Calculated properties

Sr2ZnTaO6 [P21/c] / r²SCAN / net moment: 0.10 μB per atom
K3CrPu2Se6 [C2/m] / r²SCAN+rVV10 / net moment: 1.08 μB per atom
Ni2ZrAl [Fm-3m] / RPBE / net moment: 0.00 μB per atom
Ti2FeIr2PtAl2 [P-4m2] / LDA / net moment: 0.00 μB per atom